MgTe₆O₁₃ (R3̄, no. 148), at 600 K by r2SCAN -> lattice thermal conductivity along the a axis within a single 100 nm grain 1.1 W m-1 K-1, lattice thermal conductivity along the b axis within a single 100 nm grain 1.1 W m-1 K-1, κL along c in a single 100 nm grain 0.91 W m-1 K-1
C₁₄H₁₅ClN₂O₂S (P1̄, no. 2) by r²SCAN+rVV10 -> electron effective mass 6.40 mₑ
Al₃RhC₃ (R3̄m, no. 166), random solid solution by r2SCAN (remark: The cell didn't keep the structure that is given, since its atoms moved up to 1.4 Å from their sites, so its values are those of a distorted form) -> average Al–C bond length 2.04 Å, average Rh–C bond length 2.17 Å
ordered Mg₀.₅Hg₀.₅Se (Cm, no. 8), p-type conduction by HSE06+SOC -> thermopower at 300 K for a doping level of 1e+18 cm⁻³ 473 μV/K, thermopower at 300 K for a doping level of 1e+19 cm⁻³ 283 μV/K, thermopower at 300 K for a doping level of 1e+20 cm⁻³ 136 μV/K, thermopower at 300 K for a doping level of 1e+21 cm⁻³ 52 μV/K
Zr2V3Fe (R-3m) by r²SCAN+DMFT at 600 K with a fixed double counting -> DMFT luminous transmittance of a 10 nm thick metallic film 16 %, energy gap of the paramagnetic phase in the DMFT optical-response calculation 0.0 eV, optical spectral weight ratio SW_DMFT/SW_band (0.5 eV cutoff) 93 %, optical absorption coefficient α at λ = 5000 nm (DMFT) 29.3 per μm, DMFT reflectance at 5000 nm 86 %, DMFT solar absorptance of a flat surface 34.2 %
IrAgGa4 (Cmmm) by r2SCAN -> density of states at the Fermi energy 0.24 per eV per atom
CuAu-ordered GaAs₀.₅P₀.₅ by G0W0@r²SCAN (with r²SCAN's spin-orbit coupling added) -> calculated lowest direct G₀W₀ quasiparticle gap including SOC 2.02 eV, lowest direct bandgap relative to the fundamental bandgap (one-shot GW with spin-orbit interaction) 0.05 eV
Sr₂MnZnO₂S₂ (P3m1, no. 156) by TM -> net magnetization 0.62 μB/atom
Ni7O8 (C2/m) by r²SCAN+U -> calculated energy gap 0.11 eV
InBF₄ (indium(I) tetrafluoroborate) (Pmn2₁, no. 31) by r2SCAN -> average atomic basin volume of indium from Bader analysis 31.4 Å3, average atomic basin volume of boron from Bader analysis 1.0 Å3, average atomic basin volume of fluorine from Bader analysis 16.5 Å3
C₁₂H₃₀I₄N₂ (C2/m, no. 12) by r²SCAN+rVV10 -> average atomic basin volume of carbon from Bader analysis 8.6 Å3, average atomic basin volume of hydrogen from Bader analysis 6.5 Å3, average atomic basin volume of nitrogen from Bader analysis 7.3 Å3, average atomic basin volume of iodine from Bader analysis 50.7 Å3
SrBiCuSe₃ (P2₁/m, no. 11) by r²SCAN+SOC (remark: The undoped crystal's own electrons and holes change the coefficient by 10 μV/K or more up to 10¹⁸ per cm³ at 300 K, up to 10¹⁹ at 600 K and up to 10²⁰ at 900 K, and the second set's often at heavier doping and lower temperature too. Those values, of which some even have their sign reversed, hang on the gap, and on giving electrons and holes the same relaxation time. r2SCAN usually makes a gap too narrow. HSE06 gives these bands a gap of 0.93 eV) -> intrinsic charge-carrier density (ni, 300 K) 8.6e+16 cm⁻³, intrinsic charge-carrier density (ni, 600 K) 5.7e+18 cm⁻³, intrinsic charge-carrier density (ni, 900 K) 2.8e+19 cm⁻³
Rb₂LiCrCl₆ (P3̄m1, no. 164) by r²SCAN+U+rVV10 -> hole effective mass in the ab plane 6.5 mₑ, effective hole mass along the crystallographic c axis 6.2 mₑ
PbGe(PO4)2 (C2/c), electrons by HSE06+SOC -> maximum power factor divided by relaxation time at 300 K 3.3 ×10¹⁰ W/(m K² s), maximum power factor divided by relaxation time at 600 K 6.3 ×10¹⁰ W/(m K² s), maximum power factor divided by relaxation time at 900 K 7.5 ×10¹⁰ W/(m K² s)
NaBa₂Cu₃O₆ (Fmmm, no. 69) by r2SCAN -> electron effective mass 1.60 mₑ
CoMn₈ (I4/mmm, no. 139) by HSE06 (remark: not the ground state; doubtful) -> calculated energy gap 0.00 eV